In₃RhMg₄ (P4/mmm, no. 123) by DFT (r2SCAN) → σ_abs/V for a small spherical nanoparticle in water at λ = 400–700 nm 11 μm²/μm³, σ_abs/V for a small spherical nanoparticle in water at λ = 700–1350 nm 2.2 μm²/μm³
Mo₃W₅ (P4/mmm, no. 123) by DFT (r2SCAN) → σ_abs/V for a small spherical nanoparticle in water at λ = 400–700 nm 9.6 μm²/μm³, σ_abs/V for a small spherical nanoparticle in water at λ = 700–1350 nm 5.3 μm²/μm³
RhCoZrSc (F-43m, no. 216) by DFT (r2SCAN) → σ_abs/V for a small spherical nanoparticle in water at λ = 400–700 nm 14 μm²/μm³, σ_abs/V for a small spherical nanoparticle in water at λ = 700–1350 nm 6.8 μm²/μm³
Zn₄AuCu₂Pt (Pmm2, no. 25) by DFT (r2SCAN) → σ_abs/V for a small spherical nanoparticle in water at λ = 400–700 nm 27 μm²/μm³, σ_abs/V for a small spherical nanoparticle in water at λ = 700–1350 nm 1.7 μm²/μm³
Zn₃Rh₄Ta (P4/mmm, no. 123) by DFT (r2SCAN) → σ_abs/V for a small spherical nanoparticle in water at λ = 400–700 nm 9.9 μm²/μm³, σ_abs/V for a small spherical nanoparticle in water at λ = 700–1350 nm 4.5 μm²/μm³
AgPtB (R-3m, no. 166) by DFT (r2SCAN) → σ_abs/V for a small spherical nanoparticle in water at λ = 400–700 nm 15 μm²/μm³, σ_abs/V for a small spherical nanoparticle in water at λ = 700–1350 nm 4.8 μm²/μm³
A15 Nb3Pb (Pm-3n) by DFT (r2SCAN) → σ_abs/V for a small spherical nanoparticle in water at λ = 400–700 nm 11 μm²/μm³, σ_abs/V for a small spherical nanoparticle in water at λ = 700–1350 nm 4.0 μm²/μm³
IrCoCrW (Pmmm, no. 47) by DFT (r2SCAN) → σ_abs/V for a small spherical nanoparticle in water at λ = 400–700 nm 7.4 μm²/μm³, σ_abs/V for a small spherical nanoparticle in water at λ = 700–1350 nm 3.4 μm²/μm³
Ga₂NbTa₃B₂ (P3m1, no. 156) by DFT (r2SCAN) → σ_abs/V for a small spherical nanoparticle in water at λ = 400–700 nm 11 μm²/μm³, σ_abs/V for a small spherical nanoparticle in water at λ = 700–1350 nm 5.3 μm²/μm³
GaAgBa₂ (R3m, no. 160) by r2SCAN+rVV10 → σ_abs/V for a small spherical nanoparticle in water at λ = 400–700 nm 46 μm²/μm³, σ_abs/V for a small spherical nanoparticle in water at λ = 700–1350 nm 6.7 μm²/μm³
Ca2Ir12P7 (P-3) by DFT (r2SCAN) → σ_abs/V for a small spherical nanoparticle in water at λ = 400–700 nm 10 μm²/μm³, σ_abs/V for a small spherical nanoparticle in water at λ = 700–1350 nm 4.5 μm²/μm³
PdBaAs (P6₃/mmc, no. 194) by r2SCAN+rVV10 → σ_abs/V for a small spherical nanoparticle in water at λ = 400–700 nm 31 μm²/μm³, σ_abs/V for a small spherical nanoparticle in water at λ = 700–1350 nm 7.4 μm²/μm³
tetragonal LaC₂ (I4/mmm, no. 139) by DFT (r2SCAN) → σ_abs/V for a small spherical nanoparticle in water at λ = 400–700 nm 54 μm²/μm³, σ_abs/V for a small spherical nanoparticle in water at λ = 700–1350 nm 6.3 μm²/μm³
Pt₂Y₆Se₃S (C2/m, no. 12) by DFT (r2SCAN) → σ_abs/V for a small spherical nanoparticle in water at λ = 400–700 nm 13 μm²/μm³, σ_abs/V for a small spherical nanoparticle in water at λ = 700–1350 nm 16 μm²/μm³
CuLa (Cmcm, no. 63) by DFT (r2SCAN) → σ_abs/V for a small spherical nanoparticle in water at λ = 400–700 nm 25 μm²/μm³, σ_abs/V for a small spherical nanoparticle in water at λ = 700–1350 nm 4.6 μm²/μm³
BiScCa (I4/mmm, no. 139) by r2SCAN+rVV10 → σ_abs/V for a small spherical nanoparticle in water at λ = 400–700 nm 9.0 μm²/μm³, σ_abs/V for a small spherical nanoparticle in water at λ = 700–1350 nm 6.3 μm²/μm³
Ga₂MnZr (P4/mmm, no. 123) by DFT (r2SCAN) → σ_abs/V for a small spherical nanoparticle in water at λ = 400–700 nm 14 μm²/μm³, σ_abs/V for a small spherical nanoparticle in water at λ = 700–1350 nm 5.0 μm²/μm³
Ti2InC (P63/mmc) by DFT (r2SCAN) → σ_abs/V for a small spherical nanoparticle in water at λ = 400–700 nm 14 μm²/μm³, σ_abs/V for a small spherical nanoparticle in water at λ = 700–1350 nm 5.0 μm²/μm³
Sc3Mg3PtAu2 (P-62m) by DFT (r2SCAN) → σ_abs/V for a small spherical nanoparticle in water at λ = 400–700 nm 25 μm²/μm³, σ_abs/V for a small spherical nanoparticle in water at λ = 700–1350 nm 5.6 μm²/μm³
Bi₂Pd₈As (P4/mmm, no. 123) by DFT (r2SCAN) → σ_abs/V for a small spherical nanoparticle in water at λ = 400–700 nm 15 μm²/μm³, σ_abs/V for a small spherical nanoparticle in water at λ = 700–1350 nm 4.0 μm²/μm³
V4W3Mo4 (C2/m) by DFT (r2SCAN) → σ_abs/V for a small spherical nanoparticle in water at λ = 400–700 nm 11 μm²/μm³, σ_abs/V for a small spherical nanoparticle in water at λ = 700–1350 nm 3.9 μm²/μm³
Al₁₂Pd₆Ba (R-3m, no. 166) by DFT (r2SCAN) → σ_abs/V for a small spherical nanoparticle in water at λ = 400–700 nm 13 μm²/μm³, σ_abs/V for a small spherical nanoparticle in water at λ = 700–1350 nm 3.9 μm²/μm³
SrMgRh4 (F-43m) by DFT (r2SCAN) → σ_abs/V for a small spherical nanoparticle in water at λ = 400–700 nm 17 μm²/μm³, σ_abs/V for a small spherical nanoparticle in water at λ = 700–1350 nm 2.4 μm²/μm³
PdCu₂Si (I-4m2, no. 119) by DFT (r2SCAN) → σ_abs/V for a small spherical nanoparticle in water at λ = 400–700 nm 25 μm²/μm³, σ_abs/V for a small spherical nanoparticle in water at λ = 700–1350 nm 4.7 μm²/μm³